tetragonal Cr3B2 in No. 127 by DFT-r2SCAN -> maximum atomic magnetic moment μ_max 1.08 Bohr magnetons, J_s 0.00 T, unsigned degree of spin polarisation at E_F 0.00 %, ferromagnetic stabilization energy relative to the lowest competing magnetic order -10 meV per magnetic atom
orthorhombic SrCoPd in No. 74 by DFT-r2SCAN -> maximum atomic magnetic moment μ_max 1.93 Bohr magnetons, J_s 0.34 T, unsigned degree of spin polarisation at E_F 27 %, ferromagnetic stabilization energy relative to the lowest competing magnetic order 14 meV per magnetic atom
tetragonal MnNb15O11 in No. 123 by DFT-r2SCAN -> maximum atomic magnetic moment μ_max 3.38 Bohr magnetons, J_s 0.00 T, unsigned degree of spin polarisation at E_F 0.00 %, ferromagnetic stabilization energy relative to the lowest competing magnetic order -31 meV per magnetic atom
orthorhombic HfTiAs in No. 62 by DFT-r2SCAN (remark: the magnetic order is undecided) -> maximum atomic magnetic moment μ_max 0.29 Bohr magnetons, J_s 0.00 T, unsigned degree of spin polarisation at E_F 0.00 %, ferromagnetic stabilization energy relative to the lowest competing magnetic order -1 meV per magnetic atom
cubic ThUTc4 in No. 216 by DFT-r2SCAN -> maximum atomic magnetic moment μ_max 1.83 Bohr magnetons, J_s 0.03 T, unsigned degree of spin polarisation at E_F 32 %, ferromagnetic stabilization energy relative to the lowest competing magnetic order 13 meV per magnetic atom
rhombohedral Fe3GaN in No. 166 by DFT-r2SCAN -> maximum atomic magnetic moment μ_max 2.22 Bohr magnetons, J_s 0.00 T, unsigned degree of spin polarisation at E_F 0.00 %, ferromagnetic stabilization energy relative to the lowest competing magnetic order -14 meV per magnetic atom
tetragonal Sr2TaO4 in No. 139 by DFT-r2SCAN -> maximum atomic magnetic moment μ_max 0.22 Bohr magnetons, J_s 0.00 T, unsigned degree of spin polarisation at E_F 0.00 %, ferromagnetic stabilization energy relative to the lowest competing magnetic order -16 meV per magnetic atom
Y4B in Cmcm by DFT-r2SCAN (remark: the magnetic order is undecided) -> maximum atomic magnetic moment μ_max 0.41 Bohr magnetons, J_s 0.00 T, unsigned degree of spin polarisation at E_F 0.00 %, ferromagnetic stabilization energy relative to the lowest competing magnetic order 0.0 meV per magnetic atom